KMnSb (space group P4/nmm)
functional: r2SCAN+rVV10
mean Bader basin volume (K): 23.3 Å³
mean Bader basin volume (Mn): 16.8 Å³
mean Bader basin volume (Sb): 46.7 Å³

Ti3MoNi (space group No. 63)
functional: r2SCAN meta-GGA
interband ε2 (0.5 eV): 97
interband ε2 (0.75 eV): 80
interband ε2 (1 eV): 54
interband ε2 (1.25 eV): 44
interband ε2 (1.5 eV): 41
interband ε2 (2 eV): 32

La2Pd3Zn4Al (space group No. 115)
functional: r2SCAN meta-GGA
interband ε2 (0.5 eV): 101
interband ε2 (0.75 eV): 56
interband ε2 (1 eV): 38
interband ε2 (1.25 eV): 32
interband ε2 (1.5 eV): 19
interband ε2 (2 eV): 12

film of Hf3Rh5 on N-terminated diamond(110)
functional: r2SCAN meta-GGA
interface energy: 6.05 J/m²

BiIn3S4 (space group No. 9), fluorine incorporated on the sulfur sublattice (F_{S}), crystallographic site 4a located at 0.37, 0.22, 0.07
functional: HSE06 hybrid DFT
transition level above valence band (+1/0): 1.19 eV
transition level below conduction band (+1/0): 0.01 eV

Sm3Pd3Ga8 (space group No. 71), (001)-oriented surface
functional: BEEF-vdW, on RPBE's structures
adsorption energy of H by BEEF-vdW: -0.16 eV

Ta5Fe (space group No. 123), -1.2% (100) biaxial strain
functional: DFT-LDA
density of states within about 0.2 eV of the Fermi level: 0.871 states/eV per atom
spin polarisation near the Fermi level: 2.73 %
largest spin moment on one atom: 0.543 μB

RbLuZnO3 (space group No. 63)
functional: r2SCAN meta-GGA
calculated band gap: 3.20 eV

Pa2ZnSi3 (space group No. 187)
functional: r2SCAN meta-GGA
interband ε2 (3 eV): 18
interband ε2 (5 eV): 12

Ag6ZrF12 (space group R-3), (0001) surface, ending in 3 F over 3 F and 3 Ag
functional: r2SCAN meta-GGA
work function: 6.40 eV

LaCuZr2N4 (space group No. 11)
functional: HSE06 hybrid DFT
calculated widest gap near the Fermi level: 0.910 eV
calculated gap between filled and empty levels: 0.910 eV

AcTaS4 (space group I41/amd)
functional: r2SCAN+rVV10
field gradient Vzz (Ac): -3.30 ×10²¹ V/m²
field gradient's asymmetry (Ac): 0.00
field gradient Vzz (Ta): -6.80 ×10²¹ V/m²
field gradient's asymmetry (Ta): 0.00
quadrupole coupling size (Ta): 521 MHz
highest NQR line (Ta): 112 MHz